DFT results

With DFT-PBEsol, we obtain for ScHf4CoPd14 (P4/m) (remark: the magnetic order is undecided) a magnetic moment of 0.63 μB per formula unit.

With DFT-r2SCAN, we obtain for Cr3PtP4 (Pm) a total spin moment of 3.7 μB per formula unit.

Calculations on CrBr3 (R-3) with TPSS yield a magnetic moment of 3.0 μB/formula unit.

Calculations on NaCuCoTeSe (P3m1) with SOGGA (remark: another spin order may be lower) yield a total spin moment of 1.71 μB/formula unit.

Calculations on marcasite FeTe2 with DFT-r2SCAN yield a total spin moment per formula unit of 0.00 μB.

With DFT-r2SCAN, we obtain for Y2ScAuC (P4/mmm) a magnetic moment of 0.29 μB per formula unit.

Calculations on Fe11CuO16 (C2) with PBE+U (remark: another spin order may be lower) yield a magnetic moment of 3.19 μB/formula unit.

With mBEEF, we obtain for Mo2CrWMn2Al2 (P-4m2) (remark: doubtful; another spin order may be lower) a net moment of 6.73 μB/formula unit.

Calculations on Fe2F5 (P-1) with r²SCAN+U yield a net magnetic moment of 1.00 μB/formula unit.

Calculations on Ni2V2O7 (C2/c) with HSE12s (remark: not the ground state) yield a net magnetic moment of 4.00 μB per formula unit.

Calculations on V5CN4 (P-6m2) with DFT-r2SCAN (remark: the magnetic order is undecided) yield a total magnetic moment of 0.6 μB/formula unit.

Calculations on MnAu6Al2 (C2/m) with DFT-r2SCAN yield a magnetic moment of 0.00 μB per formula unit.

With DFT-r2SCAN, we obtain for Li3Ga2N3 (P3m1) a net moment of 0.00 μB per formula unit.

Calculations on SrFe2S4 (I4/m) with MS-PBEl yield a total spin moment per formula unit of 0.00 μB.

With DFT-r2SCAN, we obtain for Nb3CuB4 (Pmmm) a net magnetic moment of 0.00 μB/formula unit.

Calculations on K4ZnSeS2 (P-1) with DFT-HSE06 yield a net magnetic moment per formula unit of 0.00 μB.

Calculations on AgVTe2 (R-3m) with LDA (VWN) (remark: not the ground state) yield a total magnetic moment per formula unit of 2.06 μB.

With HSEsol, we obtain for α-BaZn2As2 a net moment of 0.00 μB per formula unit.

Calculations on LaTi2Al20 (Fd-3m) with LAK yield a total spin moment of 0.00 μB/formula unit.

Calculations on RhAuSn3 (R3m) with DFT-r2SCAN yield a net magnetic moment of 0.00 μB/formula unit.

With PBEsol+SOC, we obtain for UCoAl (P-62m) (remark: doubtful: the run may have ended in a false, metastable or unconverged electronic or spin state) a total magnetic moment per formula unit of 0.00 μB.

With r²SCAN+rVV10, we obtain for Ba2ZnGe2O7 (P-42_1m) a magnetic moment per formula unit of 0.00 μB.

With r²SCAN+rVV10, we obtain for AgCSO3F3 (R-3) a net moment per formula unit of 0.00 μB.

Calculations on Na6SrTh6F30 (R-3) with r²SCAN+rVV10 yield a net moment of 0.00 μB per formula unit.

With DFT-PBE, we obtain for RuAg (Cmmm) (remark: another spin order may be lower) a magnetic moment of 0.58 μB per formula unit.

Calculations on TiTa7Fe4Ir6Sn8 (Pmm2) with DFT-r2SCAN yield a total magnetic moment of 0.09 μB/formula unit.

With DFT-PBE, we obtain for Na3Cr4O8 (R3m) a magnetic moment of 0.00 μB/formula unit.

With DFT-r2SCAN, we obtain for Ni13Pt2 (P-1) a net moment per formula unit of 10.52 μB.

Calculations on Cr4IrCoSi2 (P-4m2) with DFT (LDA) (remark: doubtful; another spin order may be lower) yield a magnetic moment per formula unit of 2.06 μB.

With DFT-PBEsol, we obtain for Fe3RuCu2Al6 (I4mm) a magnetic moment of 0.18 μB/formula unit.

With DFT-PBEsol, we obtain for Ba2MnMoSe6 (I4/m) (remark: not the ground state; doubtful: a reported test of magnetic order or of stability may not show what is said of it) a net magnetic moment of 2.76 μB per formula unit.

With DFT-r2SCAN, we obtain for Ca3BSb (Pm-3m) a magnetic moment per formula unit of 0.00 μB.